Computed values

formula  space group  functional  remark  conduction-band effective mass [m_e]
Mg2HfZrN4  P2/m  MS-PBEl  doubtful  0.36